{"formula": "wurtzite ZnO", "sg": "P63mc", "case": "N replacing O neighboring Li at an interstitial site", "xc": "hybrid DFT (HSE06)", "association energy ((N_{O}-Li_{i}) (q = +1) from N_{O} (q = 0) + Li_{i} (q = +1), energy released on pairing) [eV]": 0.11, "association energy ((N_{O}-Li_{i}) (q = 0) from N_{O} (q = -1) + Li_{i} (q = +1), energy released on pairing) [eV]": 0.70}
{"formula": "Si2N2O", "sg": "Cmc21", "case": "C on N's site next to interstitial H", "xc": "DFT (r2SCAN)", "association energy ((C_{N}-H_{i}) (q = 0) from C_{N} (q = -1) + H_{i} (q = +1), energy released on pairing) [eV]": 2.79}
{"formula": "rutile GeO2", "sg": "P42/mnm", "case": "As replacing Ge neighboring Sb replacing Ge", "xc": "DFT (r2SCAN)", "association energy ((As_{Ge}-Sb_{Ge}) (q = +2) from As_{Ge} (q = +1) + Sb_{Ge} (q = +1), energy released on pairing) [eV]": -0.34, "association energy ((As_{Ge}-Sb_{Ge}) (q = 0) from As_{Ge} (q = -1) + Sb_{Ge} (q = +1), energy released on pairing) [eV]": 0.46}
{"formula": "tetragonal rutile SnO2", "case": "Sb replacing Sn neighboring the O vacancy", "xc": "hybrid DFT (HSE06)", "association energy (E_F at the VBM, energy released on pairing) [eV]": -1.02, "association energy (E_F at midgap, energy released on pairing) [eV]": -1.02, "association energy (E_F at the CBM, energy released on pairing) [eV]": 0.64, "association energy (neutral pair from neutral constituents, energy released on pairing) [eV]": 0.64}
{"formula": "baddeleyite-type HfO2", "case": "La replacing Hf neighboring Nb replacing Hf", "xc": "PBE0", "remark": "the host may rearrange around La_Hf(+1)", "association energy ((La_{Hf}-Nb_{Hf}) (q = +2) from La_{Hf} (q = +1) + Nb_{Hf} (q = +1), energy released on pairing) [eV]": 0.12}
{"formula": "monoclinic Ga2O3", "case": "Ge replacing Ga neighboring Hf replacing Ga", "xc": "hybrid DFT (HSE06)", "association energy (Fermi level at the host's own trapped hole's level, energy released on pairing) [eV]": -0.32, "association energy (E_F at midgap, energy released on pairing) [eV]": -0.32, "association energy (E_F at the CBM, energy released on pairing) [eV]": -0.32, "association energy (neutral pair from neutral constituents, energy released on pairing) [eV]": -0.32}
{"formula": "alpha-quartz SiO2", "case": "S replacing O neighboring Cu at an interstitial site", "xc": "PBE0", "remark": "the host may rearrange around S_O–Cu_i(-1); the host may rearrange around Cu_i(-1)", "association energy ((S_{O}-Cu_{i}) (q = -1) from S_{O} (q = 0) + Cu_{i} (q = -1), energy released on pairing) [eV]": 0.62}
{"formula": "beta-Si3N4", "sg": "P63/m", "case": "Al replacing Si neighboring C replacing N", "xc": "hybrid DFT (HSE06)", "association energy (E_F at the VBM, energy released on pairing) [eV]": 0.01, "association energy (E_F at midgap, energy released on pairing) [eV]": -1.28, "association energy (E_F at the CBM, energy released on pairing) [eV]": -1.37, "association energy (neutral pair from neutral constituents, energy released on pairing) [eV]": 0.91}
{"formula": "wurtzite GaN", "sg": "P63mc", "case": "Be replacing Ga neighboring Mg replacing Ga", "xc": "hybrid DFT (HSE06)", "remark": "the host may rearrange around Be_Ga–Mg_Ga(+1)", "association energy ((Be_{Ga}-Mg_{Ga}) (q = +1) from Be_{Ga} (q = 0) + Mg_{Ga} (q = 0) + h⁺, energy released on pairing) [eV]": 0.70}
{"formula": "hexagonal La2O3", "case": "F replacing O neighboring Sr replacing La", "xc": "hybrid DFT (HSE06)", "association energy (E_F at midgap, energy released on pairing) [eV]": 0.22, "association energy (E_F at the CBM, energy released on pairing) [eV]": -0.03}
{"formula": "zinc-blende CdTe", "sg": "F-43m", "case": "Cl replacing Te neighboring the Te vacancy", "xc": "DFT (r2SCAN)", "remark": "the host may rearrange around Cl_Te–v_Te(+1)", "association energy ((Cl_{Te}-V_{Te}) (q = +1) from Cl_{Te} (q = +1) + V_{Te} (q = 0), energy released on pairing) [eV]": 0.31}
{"formula": "h-BN", "sg": "P63/mmc", "case": "Be replacing B neighboring C replacing N", "xc": "hybrid DFT (HSE06)", "association energy ((Be_{B}-C_{N}) (q = +1) from Be_{B} (q = 0) + C_{N} (q = +1), energy released on pairing) [eV]": 0.60, "association energy ((Be_{B}-C_{N}) (q = 0) from Be_{B} (q = 0) + C_{N} (q = 0), energy released on pairing) [eV]": 0.40, "association energy ((Be_{B}-C_{N}) (q = -1) from Be_{B} (q = -1) + C_{N} (q = 0), energy released on pairing) [eV]": -0.78, "association energy ((Be_{B}-C_{N}) (q = -2) from Be_{B} (q = -1) + C_{N} (q = -1), energy released on pairing) [eV]": -1.84}
{"formula": "C", "sg": "Fd-3m", "case": "Al on C's site next to a vacancy of C", "xc": "DFT (r2SCAN)", "remark": "Al_C–v_C(-3) may not be converged", "association energy ((Al_{C}-V_{C}) (q = -3) from Al_{C} (q = -1) + V_{C} (q = -2), energy released on pairing) [eV]": 7.04}
{"formula": "wurtzite BeO", "case": "B replacing Be neighboring the O vacancy", "xc": "DFT (r2SCAN)", "remark": "B_Be–v_O(-3) can rearrange into a lower defect; B_Be–v_O can rearrange into a lower defect", "association energy ((B_{Be}-V_{O}) (q = -3) from B_{Be} (q = -3) + V_{O} (q = 0), energy released on pairing) [eV]": 2.34}
{"formula": "monoclinic ZrO2", "sg": "P21/c", "case": "Cl on O's site next to interstitial O", "xc": "PBE0", "remark": "Cl_O–O_i(+3) has rearranged away from the named sites", "association energy ((Cl_{O}-O_{i}) (q = +3) from Cl_{O} (q = +1) + O_{i} (q = +2), energy released on pairing) [eV]": 0.44}
{"formula": "cubic GaAs", "case": "O replacing As neighboring Se replacing As", "xc": "hybrid DFT (HSE06)", "association energy (E_F at the VBM, energy released on pairing) [eV]": -0.16}